First-principles data

LaYMg2Ag4 (space group R-3m); r²SCAN; plasma frequency 4.54 eV; Fermi velocity v_F (rms) 4.82 ×10⁵ m/s; λ × ρ_0 12.6 ×10⁻¹⁶ Ω m²; minimum plasma energy ħω_p 3.81 eV; maximum Drude plasma frequency 4.87 eV; resistivity × MFP along the best axis 11.4 ×10⁻¹⁶ Ω m²
Fe3Al9Si (space group P63/mmc); r²SCAN; plasma frequency 2.34 eV; Fermi velocity v_F (rms) 2.61 ×10⁵ m/s; λ × ρ_0 27.1 ×10⁻¹⁶ Ω m²; minimum plasma energy ħω_p 2.19 eV; maximum Drude plasma frequency 2.41 eV; resistivity × MFP along the best axis 26.9 ×10⁻¹⁶ Ω m²
Ta2Se3 (space group C2/m); r²SCAN+rVV10; plasma frequency 1.04 eV; Fermi velocity v_F (rms) 2.38 ×10⁵ m/s; λ × ρ_0 121 ×10⁻¹⁶ Ω m²; minimum plasma energy ħω_p 0.87 eV; maximum Drude plasma frequency 1.17 eV; resistivity × MFP along the best axis 106 ×10⁻¹⁶ Ω m²
Mg2NbIr3 (space group Cmmm); r²SCAN; plasma frequency 2.49 eV; Fermi velocity v_F (rms) 4.27 ×10⁵ m/s; λ × ρ_0 39.4 ×10⁻¹⁶ Ω m²; minimum plasma energy ħω_p 1.51 eV; maximum Drude plasma frequency 2.89 eV; resistivity × MFP along the best axis 29.2 ×10⁻¹⁶ Ω m²
Gd2Fe12P7 (space group Pm); r²SCAN; plasma frequency 1.19 eV; Fermi velocity v_F (rms) 1.25 ×10⁵ m/s; λ × ρ_0 47.5 ×10⁻¹⁶ Ω m²; minimum plasma energy ħω_p 1.00 eV; maximum Drude plasma frequency 1.39 eV; resistivity × MFP along the best axis 36.3 ×10⁻¹⁶ Ω m²
Ba8IrPdPt2 (space group Cmmm); r²SCAN; plasma frequency 1.91 eV; Fermi velocity v_F (rms) 3.86 ×10⁵ m/s; λ × ρ_0 54.5 ×10⁻¹⁶ Ω m²; minimum plasma energy ħω_p 1.90 eV; maximum Drude plasma frequency 1.92 eV; resistivity × MFP along the best axis 50.6 ×10⁻¹⁶ Ω m²
RhIrTe4 (space group P2/m); r²SCAN+rVV10; plasma frequency 4.78 eV; Fermi velocity v_F (rms) 6.26 ×10⁵ m/s; λ × ρ_0 14.4 ×10⁻¹⁶ Ω m²; minimum plasma energy ħω_p 3.83 eV; maximum Drude plasma frequency 5.24 eV; resistivity × MFP along the best axis 12.2 ×10⁻¹⁶ Ω m²
Ti3Fe8In (space group R3m); r²SCAN; plasma frequency 2.97 eV; Fermi velocity v_F (rms) 3.02 ×10⁵ m/s; λ × ρ_0 18.8 ×10⁻¹⁶ Ω m²; minimum plasma energy ħω_p 2.72 eV; maximum Drude plasma frequency 3.09 eV; resistivity × MFP along the best axis 17.1 ×10⁻¹⁶ Ω m²
TaNb14Ge (space group P4/mmm); r²SCAN; plasma frequency 5.43 eV; Fermi velocity v_F (rms) 4.10 ×10⁵ m/s; λ × ρ_0 7.29 ×10⁻¹⁶ Ω m²; minimum plasma energy ħω_p 5.38 eV; maximum Drude plasma frequency 5.51 eV; resistivity × MFP along the best axis 7.01 ×10⁻¹⁶ Ω m²
Gd3Ag3Ge2Si (space group P-62m); r²SCAN; plasma frequency 1.03 eV; Fermi velocity v_F (rms) 3.34 ×10⁵ m/s; λ × ρ_0 168 ×10⁻¹⁶ Ω m²; minimum plasma energy ħω_p 0.70 eV; maximum Drude plasma frequency 1.50 eV; resistivity × MFP along the best axis 88.8 ×10⁻¹⁶ Ω m²
WRhPt2 (space group I-4m2); r²SCAN; plasma frequency 5.24 eV; Fermi velocity v_F (rms) 4.85 ×10⁵ m/s; λ × ρ_0 9.28 ×10⁻¹⁶ Ω m²; minimum plasma energy ħω_p 5.20 eV; maximum Drude plasma frequency 5.25 eV; resistivity × MFP along the best axis 9.02 ×10⁻¹⁶ Ω m²
Pd3In2Se2 (space group R-3m); r²SCAN; plasma frequency 2.89 eV; Fermi velocity v_F (rms) 3.80 ×10⁵ m/s; λ × ρ_0 26.5 ×10⁻¹⁶ Ω m²; minimum plasma energy ħω_p 2.74 eV; maximum Drude plasma frequency 2.96 eV; resistivity × MFP along the best axis 26.0 ×10⁻¹⁶ Ω m²
Nd2Ru3Ge5 (space group Ibam); r²SCAN; plasma frequency 1.41 eV; Fermi velocity v_F (rms) 3.31 ×10⁵ m/s; λ × ρ_0 88.7 ×10⁻¹⁶ Ω m²; minimum plasma energy ħω_p 0.91 eV; maximum Drude plasma frequency 1.85 eV; resistivity × MFP along the best axis 58.5 ×10⁻¹⁶ Ω m²
Pd4CuSb (space group C2/m); r²SCAN; plasma frequency 5.49 eV; Fermi velocity v_F (rms) 6.89 ×10⁵ m/s; λ × ρ_0 11.8 ×10⁻¹⁶ Ω m²; minimum plasma energy ħω_p 4.60 eV; maximum Drude plasma frequency 6.04 eV; resistivity × MFP along the best axis 9.81 ×10⁻¹⁶ Ω m²
BaRhAl9 (space group P6_3/mmc); r²SCAN; plasma frequency 3.58 eV; Fermi velocity v_F (rms) 4.80 ×10⁵ m/s; λ × ρ_0 21.0 ×10⁻¹⁶ Ω m²; minimum plasma energy ħω_p 3.58 eV; maximum Drude plasma frequency 3.60 eV; resistivity × MFP along the best axis 20.6 ×10⁻¹⁶ Ω m²
CrFe2GaN (space group C2/m); r²SCAN; plasma frequency 2.54 eV; Fermi velocity v_F (rms) 2.66 ×10⁵ m/s; λ × ρ_0 21.1 ×10⁻¹⁶ Ω m²; minimum plasma energy ħω_p 2.19 eV; maximum Drude plasma frequency 2.71 eV; resistivity × MFP along the best axis 17.9 ×10⁻¹⁶ Ω m²
Mg4IrPd3 (space group P4/mmm); r²SCAN; plasma frequency 5.37 eV; Fermi velocity v_F (rms) 7.90 ×10⁵ m/s; λ × ρ_0 14.5 ×10⁻¹⁶ Ω m²; minimum plasma energy ħω_p 5.18 eV; maximum Drude plasma frequency 5.46 eV; resistivity × MFP along the best axis 13.2 ×10⁻¹⁶ Ω m²
Pd2VSe6 (space group C2/m); r²SCAN+rVV10; plasma frequency 2.59 eV; Fermi velocity v_F (rms) 3.74 ×10⁵ m/s; λ × ρ_0 31.3 ×10⁻¹⁶ Ω m²; minimum plasma energy ħω_p 2.10 eV; maximum Drude plasma frequency 2.88 eV; resistivity × MFP along the best axis 26.3 ×10⁻¹⁶ Ω m²
TaNbMo6 (space group P4/mmm); r²SCAN; plasma frequency 7.01 eV; Fermi velocity v_F (rms) 7.48 ×10⁵ m/s; λ × ρ_0 8.27 ×10⁻¹⁶ Ω m²; minimum plasma energy ħω_p 6.96 eV; maximum Drude plasma frequency 7.11 eV; resistivity × MFP along the best axis 8.09 ×10⁻¹⁶ Ω m²
Heusler Co2MnSn; r²SCAN; plasma frequency 5.20 eV; Fermi velocity v_F (rms) 5.98 ×10⁵ m/s; λ × ρ_0 11.8 ×10⁻¹⁶ Ω m²; spin polarization of the current 86 %
ScCuAuIn (space group F-43m); r²SCAN; plasma frequency 5.14 eV; Fermi velocity v_F (rms) 6.85 ×10⁵ m/s; λ × ρ_0 13.4 ×10⁻¹⁶ Ω m²
CaAl3 (space group P6_3/mmc); r²SCAN; plasma frequency 4.21 eV; Fermi velocity v_F (rms) 5.48 ×10⁵ m/s; λ × ρ_0 16.5 ×10⁻¹⁶ Ω m²; minimum plasma energy ħω_p 4.07 eV; maximum Drude plasma frequency 4.48 eV; resistivity × MFP along the best axis 15.7 ×10⁻¹⁶ Ω m²
SrCuIn (space group C2/m); r²SCAN; plasma frequency 4.02 eV; Fermi velocity v_F (rms) 5.37 ×10⁵ m/s; λ × ρ_0 18.1 ×10⁻¹⁶ Ω m²; minimum plasma energy ħω_p 2.83 eV; maximum Drude plasma frequency 4.74 eV; resistivity × MFP along the best axis 12.8 ×10⁻¹⁶ Ω m²
Ca4Te3 (space group R-3m); r²SCAN+rVV10; plasma frequency 1.12 eV; Fermi velocity v_F (rms) 3.46 ×10⁵ m/s; λ × ρ_0 140 ×10⁻¹⁶ Ω m²; minimum plasma energy ħω_p 0.66 eV; maximum Drude plasma frequency 1.30 eV; resistivity × MFP along the best axis 105 ×10⁻¹⁶ Ω m²
LaAgIn2 (space group I4/mmm); r²SCAN; plasma frequency 4.08 eV; Fermi velocity v_F (rms) 6.43 ×10⁵ m/s; λ × ρ_0 20.1 ×10⁻¹⁶ Ω m²; minimum plasma energy ħω_p 3.26 eV; maximum Drude plasma frequency 4.44 eV; resistivity × MFP along the best axis 17.4 ×10⁻¹⁶ Ω m²
SrCuAs2 (space group Cmcm); r²SCAN; plasma frequency 5.47 eV; Fermi velocity v_F (rms) 9.39 ×10⁵ m/s; λ × ρ_0 16.2 ×10⁻¹⁶ Ω m²; minimum plasma energy ħω_p 1.38 eV; maximum Drude plasma frequency 7.63 eV; resistivity × MFP along the best axis 8.85 ×10⁻¹⁶ Ω m²
HfZrSi (space group Ima2); r²SCAN; plasma frequency 3.42 eV; Fermi velocity v_F (rms) 4.48 ×10⁵ m/s; λ × ρ_0 20.1 ×10⁻¹⁶ Ω m²; minimum plasma energy ħω_p 2.75 eV; maximum Drude plasma frequency 4.46 eV; resistivity × MFP along the best axis 12.2 ×10⁻¹⁶ Ω m²
LaYPtCu (space group Amm2); r²SCAN; plasma frequency 4.09 eV; Fermi velocity v_F (rms) 4.45 ×10⁵ m/s; λ × ρ_0 14.4 ×10⁻¹⁶ Ω m²; minimum plasma energy ħω_p 3.34 eV; maximum Drude plasma frequency 4.47 eV; resistivity × MFP along the best axis 12.4 ×10⁻¹⁶ Ω m²
La2Ag3Ga (space group Imm2); r²SCAN; plasma frequency 3.21 eV; Fermi velocity v_F (rms) 3.94 ×10⁵ m/s; λ × ρ_0 19.9 ×10⁻¹⁶ Ω m²; minimum plasma energy ħω_p 2.58 eV; maximum Drude plasma frequency 3.66 eV; resistivity × MFP along the best axis 15.3 ×10⁻¹⁶ Ω m²
Ba2LuIrO6 (space group Fm-3m); r²SCAN; plasma frequency 1.83 eV; Fermi velocity v_F (rms) 2.40 ×10⁵ m/s; λ × ρ_0 38.0 ×10⁻¹⁶ Ω m²; spin polarization of the current -100 %
Hf5TiIn2 (space group I4/mmm); r²SCAN; plasma frequency 3.95 eV; Fermi velocity v_F (rms) 3.98 ×10⁵ m/s; λ × ρ_0 14.3 ×10⁻¹⁶ Ω m²; minimum plasma energy ħω_p 3.45 eV; maximum Drude plasma frequency 4.18 eV; resistivity × MFP along the best axis 12.0 ×10⁻¹⁶ Ω m²
Nb2Mo (space group I4/mmm); r²SCAN; plasma frequency 7.28 eV; Fermi velocity v_F (rms) 6.38 ×10⁵ m/s; λ × ρ_0 6.48 ×10⁻¹⁶ Ω m²; minimum plasma energy ħω_p 6.29 eV; maximum Drude plasma frequency 7.74 eV; resistivity × MFP along the best axis 5.74 ×10⁻¹⁶ Ω m²